First-principles data

Q: What does DFT-PBEsol give for VSb in Pnma?
A: The unit cell volume is 145.5 Å³ and the number of atoms in the cell is 8.

Task: estimate the PET-OMat-S (machine-learned potential) result for TiSiN2O in P21.
Answer: unit cell volume (10 atoms) 142.0 Å³

Q: What does DFT-PBEsol give for Zr2PtIr3Si4 in P-4m2?
A: The unit cell volume is 156.1 Å³ and the number of formula units Z is 1.

Task: estimate the DFT (LDA) result for bismuth telluride in R-3m.
Answer: unit cell volume (hexagonal axes, Z = 3) 492.5 Å³ and volume per atom 32.83 Å³

Q: What does DFT-r2SCAN give for LuB2C in R-3m?
A: The unit cell volume (hexagonal axes, Z = 9) is 384.1 Å³.

Task: estimate the DFT (LDA) result for CaYPS in R3m.
Answer: unit cell volume (hexagonal axes) 262.3 Å³, number of atoms in the cell 12 and volume per atom 21.86 Å³

Task: estimate the GFN1-xTB (tight binding) result for In3Ga3AlP7 in R3m.
Answer: unit cell volume (hexagonal axes) 993.1 Å³ and number of atoms in the cell 42

Q: What does r²SCAN+rVV10 give for Na2Ba4O5 in P-3m1?
A: The unit cell volume is 209.1 Å³ and the number of formula units Z is 1.

Task: estimate the r²SCAN+D3(BJ) result for Sn2NbSe2Te4 in P3m1.
Answer: unit cell volume (9 atoms) 256.2 Å³

Task: estimate the DFT-r2SCAN result for MgNb in C2/m.
Answer: unit cell volume 953.8 Å³ and number of formula units Z 24

Q: What does BEEF-vdW give for MgAg5Hg2 in Pbam?
A: The unit cell volume is 319.2 Å³, the number of atoms in the cell is 16 and the volume per atom is 19.95 Å³.

Q: What does DFT-PBE give for LiBeBi in P63/mmc?
A: The unit cell volume is 127.1 Å³ and the number of atoms in the cell is 6.

Task: estimate the DFT-PBEsol result for TlGa3Te4S4 in P1.
Answer: unit cell volume 300.0 Å³ and number of formula units Z 1

Q: What does DFT (LDA) give for InGa3Al2N6 in Pmm2?
A: The unit cell volume is 136.8 Å³, the number of formula units Z is 1 and the volume per atom is 11.40 Å³.

Q: What does SCAN+rVV10 give for NpAl3 in Pm-3m (remark: not the ground state)?
A: The unit cell volume is 74.34 Å³, the number of atoms in the cell is 4 and the volume per atom is 18.59 Å³.

Q: What does DFT-r2SCAN give for CuGaSeS in I212121?
A: The unit cell volume is 322.2 Å³ and the number of atoms in the cell is 16.

Task: estimate the DFT-r2SCAN result for Na2Pt3Sb in P63/mmc.
Answer: unit cell volume (12 atoms) 226.0 Å³

Q: What does MS-B86bl give for ScIr2Ga in Fm-3m?
A: The unit cell volume is 240.0 Å³ and the number of atoms in the cell is 16.

Task: estimate the PET-OMAD-S (machine-learned potential) result for C3Si3N8 in P-6.
Answer: unit cell volume 114.4 Å³ and number of atoms in the cell 14

Task: estimate the TPSS result for Li5MoNAs2 in P4/mmm.
Answer: unit cell volume (Z = 1) 123.0 Å³

Task: estimate the r²SCAN+rVV10 result for CuZn9S9I in Pmc21.
Answer: unit cell volume 804.8 Å³ and number of formula units Z 2

Q: What does EAM (force field) give for L12 Pt3Fe in Pm-3m (remark: not the ground state)?
A: The unit cell volume (Z = 1) is 55.67 Å³.

Q: What does DFT-r2SCAN give for LiTl2CuS2 in P-4m2?
A: The unit cell volume is 129.6 Å³ and the number of atoms in the cell is 6.

Task: estimate the DFT-r2SCAN result for yttrium orthoferrite in P63/mmc.
Answer: unit cell volume 125.4 Å³ and number of formula units Z 2